Within r2SCAN+rVV10, MgSrBaS3 (Pnma, orthorhombic) is found to have a molar heat capacity at constant volume at 50 K of 42.0 J/(mol K), a molar heat capacity at constant volume at 100 K of 89.4 J/(mol K), a molar heat capacity at constant volume at 200 K of 126.6 J/(mol K), a molar heat capacity at constant volume at 298 K of 138.0 J/(mol K), a molar heat capacity at constant volume at 600 K of 146.4 J/(mol K) and a molar heat capacity at constant volume at 1000 K of 148.8 J/(mol K). a-Ni–Ti–B (50 at.% Ni, 28 at.% Ti and 22 at.% B) was studied in r2SCAN meta-GGA (remark: a learned potential made the glass), where its vibrational entropy at 300 K equals 2.98 k_B per atom and its zero point energy E_ZP equals 50.2 meV atom⁻¹. Sc3RhGa2 (P4/mmm) was studied in r2SCAN meta-GGA, where its energy above hull (E_hull) equals 27 meV atom⁻¹, its cohesive energy per atom equals 4.65 eV atom⁻¹, its total DOS at the Fermi energy equals 0.45 per eV per atom, its band-structure Sommerfeld coefficient γ_band equals 6.36 mJ/(mol K²) and its crystal density equals 5.82 g cm⁻³. Within DFT (PBEsol), Ba2MgH6 (P-3m1) is found to have an absolute entropy at 298.15 K of 136.35 J/(mol K). RbH3P2O6 (P-1, triclinic) was studied in r2SCAN meta-GGA, where its vibrational contribution to the entropy at 50 K equals 32 J/(mol K), its vibrational contribution to the entropy at 100 K equals 79 J/(mol K), its vibrational contribution to the entropy at 200 K equals 154 J/(mol K), its vibrational contribution to the entropy at 298 K equals 212 J/(mol K), its vibrational contribution to the entropy at 600 K equals 349 J/(mol K) and its vibrational contribution to the entropy at 1000 K equals 476 J/(mol K). niobium digermanide (NbGe2) (I4/mmm, tetragonal) was studied in r2SCAN meta-GGA, where its min. optical phonon freq. at Γ (imag. as negative) equals 158.5 cm-1, its coefficient of linear expansion at 300 K averaged over the three principal axes equals 9.796 10⁻⁶/K, its basal-plane linear expansion coefficient α_⊥ at 300 K equals 9.902 10⁻⁶/K, its α_c at 300 K equals 9.582 10⁻⁶/K, its mean Gruneisen parameter ⟨γ⟩ (300 K) equals 1.842 and its isobaric heat capacity C_p at T = 300 K equals 72.33 J/(mol K). Within r2SCAN meta-GGA, AlRh4Mg2Si (P4/mmm, tetragonal) is found to have an energy above hull (E_hull) of 0.0 meV atom⁻¹, a cohesive energy per atom of 5.06 eV atom⁻¹, a total DOS at the Fermi energy of 0.18 per eV per atom, a band-structure Sommerfeld coefficient γ_band of 3.44 mJ/(mol K²) and a crystal density of 7.96 g cm⁻³. NbTaTi2HfC5 (Cm, monoclinic) (temperature: 700) was studied in PET-MAD, anharmonic (SCPH), on a structure that the potential relaxed and DFT didn't, where its vibrational entropy at 700 K by SCPH in a learned potential equals 356 J/(mol K), its lowest temperature of dynamical stability from SCPH with an MLIP equals 0.0 K and its anharmonicity measure σ^A at 700 K without zero-point motion (SCPH, machine-learned potential) equals 0.23. Within PBEsol+DMFT, Ga5AlCo2Ti4 (I4mm, tetragonal) is found to have an electronic specific heat coefficient C_el/T of 40.80 mJ/(mol K²). lutetium carbodiimide (Lu2(CN2)3) (R-3c, rhombohedral) was studied in r2SCAN, harmonic, where its band-edge frequency ratio f_upper/f_lower of the first phononic bandgap calculated with r2SCAN (1 if no gap exists) equals 1.11, its E_ZPE (r2SCAN) equals 108.0 meV atom⁻¹ and its S_vib(298 K, r2SCAN) equals 208 J/(mol K). Within r2SCAN meta-GGA, FePS (Pmn2_1, orthorhombic) is found to have an energy above hull (E_hull) of 28 meV atom⁻¹, a cohesive energy per atom of 4.14 eV atom⁻¹, a total DOS at the Fermi energy of 0.15 per eV per atom, a band-structure Sommerfeld coefficient γ_band of 1.05 mJ/(mol K²) and a crystal density of 4.89 g cm⁻³. When FePS (arsenopyrite type, P21/c) is measured, the density is 4.84 g/cm³ (298 K, X-ray density). Within PBEsol+DMFT, Ti3HfN4 (Pm-3m, cubic) is found to have an electronic specific heat coefficient C_el/T of 9.904 mJ/(mol K²). Within r2SCAN meta-GGA, ZrCoGe (P-62m) is found to have an energy above hull (E_hull) of 12 meV atom⁻¹, a cohesive energy per atom of 5.44 eV atom⁻¹, a total DOS at the Fermi energy of 0.37 per eV per atom, a band-structure Sommerfeld coefficient γ_band of 2.61 mJ/(mol K²) and a crystal density of 7.88 g cm⁻³. Within r2SCAN meta-GGA, RhRuNi2 (Cm, monoclinic) is found to have an energy above hull (E_hull) of 94 meV atom⁻¹, a cohesive energy per atom of 5.17 eV atom⁻¹, a total DOS at the Fermi energy of 1.02 per eV per atom, a band-structure Sommerfeld coefficient γ_band of 9.64 mJ/(mol K²) and a crystal density of 11.01 g cm⁻³. Within r2SCAN meta-GGA, AlGa2RhSc4 (R-3m, rhombohedral) is found to have an energy above hull (E_hull) of 96 meV atom⁻¹, a cohesive energy per atom of 4.53 eV atom⁻¹, a total DOS at the Fermi energy of 0.40 per eV per atom, a band-structure Sommerfeld coefficient γ_band of 7.52 mJ/(mol K²) and a crystal density of 5.09 g cm⁻³. ZnCo2Nb2Ti5 (P4/mbm, tetragonal) was studied in r2SCAN meta-GGA, where its energy above hull (E_hull) equals 110 meV atom⁻¹, its cohesive energy per atom equals 4.83 eV atom⁻¹, its total DOS at the Fermi energy equals 0.73 per eV per atom, its band-structure Sommerfeld coefficient γ_band equals 17.1 mJ/(mol K²) and its crystal density equals 6.41 g cm⁻³. full-Heusler GaCo2Zr (Fm-3m, cubic) was studied in PBEsol+DMFT, where its electronic specific heat coefficient C_el/T equals 24.316 mJ/(mol K²). Within PBEsol+DMFT, FeS2I (C2/m, monoclinic) (under biaxial strain of +1.5% in the (001) plane) is found to have an electronic specific heat coefficient C_el/T of 13.848 mJ/(mol K²). Within PBEsol+DMFT, TiAu2 (I4/mmm) (+2.4% biaxial strain in the (100) plane, other dimensions held) is found to have an electronic specific heat coefficient C_el/T of 9.354 mJ/(mol K²). 2H-molybdenum(IV) telluride (MoTe2) (P6_3/mmc, hexagonal) was studied in r2SCAN+rVV10, harmonic, where its highest frequency in the r²SCAN phonon dispersion equals 293 cm-1, its S_vib(298 K, r2SCAN) equals 105.6 J/(mol K) and its largest imaginary phonon frequency from dispersion-corrected r2SCAN (given as negative, 0 if none) equals 0 cm-1. In the lab, it shows a standard entropy of 115.27 J/(mol K). Within r2SCAN meta-GGA, Ta2SeS2 (P21/m) is found to have an energy above hull (E_hull) of 28 meV atom⁻¹, a cohesive energy per atom of 5.94 eV atom⁻¹, a total DOS at the Fermi energy of 0.41 per eV per atom, a band-structure Sommerfeld coefficient γ_band of 4.80 mJ/(mol K²), a crystal density of 8.86 g cm⁻³ and a formation enthalpy with spin-orbit coupling of -1.069 eV atom⁻¹. Within r2SCAN+rVV10, Bi5SnCa8 (I-4, tetragonal) is found to have an energy above hull (E_hull) of 45 meV atom⁻¹, a cohesive energy per atom of 3.38 eV atom⁻¹, a total DOS at the Fermi energy of 0.12 per eV per atom, a band-structure Sommerfeld coefficient γ_band of 4.1 mJ/(mol K²), a crystal density of 5.57 g cm⁻³ and a formation enthalpy with spin-orbit coupling of -0.956 eV atom⁻¹. Within a learned potential, harmonic, at constant volume, without any electrons' part, on a structure that the potential relaxed and DFT didn't, bismuth iodate sulfate (Bi(IO3)(SO4)) (P2_1/c, monoclinic) is found to have a harmonic heat capacity at 298 K by a learned potential of 175 J/(mol K). Within r2SCAN meta-GGA, Hf3Rh2Sn3 (P-62m) is found to have an energy above hull (E_hull) of 63 meV atom⁻¹, a cohesive energy per atom of 5.58 eV atom⁻¹, a total DOS at the Fermi energy of 0.47 per eV per atom, a band-structure Sommerfeld coefficient γ_band of 8.88 mJ/(mol K²), a crystal density of 11.53 g cm⁻³ and a formation enthalpy with spin-orbit coupling of -0.615 eV atom⁻¹.